First-principles data

VCu4Zn5 (P4/mmm) by DFT-r2SCAN => ρλ along the worst axis 23.1 ×10⁻¹⁶ Ω m²
BaZnAl2 (R-3m) by DFT-r2SCAN => ρλ along the worst axis 21.6 ×10⁻¹⁶ Ω m²
Sc₂RhIrIn₄ (Amm2) by DFT-r2SCAN => ρλ along the worst axis 17.3 ×10⁻¹⁶ Ω m²
Y₂Al (Pnma) by DFT-r2SCAN => ρλ along the worst axis 31.9 ×10⁻¹⁶ Ω m²